Calculated properties

Mn(BF4)2 [Pnma]
functional: r²SCAN+U
E(VB) − E(VB−1) in the spin channel of the valence-band maximum: 0.00 eV

Bi substituting for As at the Al<sub>0.5</sub>Ga<sub>0.5</sub>As/GaAs(001) heterointerface, sheet concentration of 1.56×10¹⁴ atoms/cm²
functional: HSE06
E<sub>seg</sub> (relative to bulk GaAs): 0.00 eV
E<sub>seg</sub> (relative to bulk Al<sub>0.5</sub>Ga<sub>0.5</sub>As): -0.16 eV
partition energy E<sub>part</sub> (in Al<sub>0.5</sub>Ga<sub>0.5</sub>As − in GaAs): 0.17 eV
shift of the VBO and CBO (Al<sub>0.5</sub>Ga<sub>0.5</sub>As − GaAs): 0.00 eV

SiO2 [I-42d], holes
functional: HSE06 + spin-orbit coupling
Seebeck coefficient at 300 K and a carrier concentration of 1e+18 cm⁻³: 730 uV/K
Seebeck coefficient at 300 K and a carrier concentration of 1e+19 cm⁻³: 532 uV/K
Seebeck coefficient at 300 K and a carrier concentration of 1e+20 cm⁻³: 336 uV/K
Seebeck coefficient at 300 K and a carrier concentration of 1e+21 cm⁻³: 161 uV/K

SrCaN [P2<sub>1</sub>/m, no. 11]
functional: r²SCAN+rVV10
⟨V<sub>Bader</sub>⟩(Sr): 35.1 Å³
⟨V<sub>Bader</sub>⟩(Ca): 22.3 Å³
⟨V<sub>Bader</sub>⟩(N): 22.4 Å³

Li4VI6F [Cm]
functional: r²SCAN+U+rVV10
NN Li–F separation: 1.86 Å
NN V–I separation: 2.75 Å

RuPtP [F-43m, no. 216]
functional: optB88-vdW
average DOS within approximately ±0.2 eV of the Fermi level: 0.371 states/eV per atom
mean Fermi speed: 7.951 10⁵ m/s

Li4SnIrO6 [C2]
functional: HSE06
magnitude of the largest Ir magnetic moment within atomic spheres: 0.51 μ_B

Cs<sub>3</sub>Cu<sub>2</sub>O<sub>4</sub> [Cmcm, no. 63]
functional: r²SCAN
θ<sub>CW</sub>: -7.8 K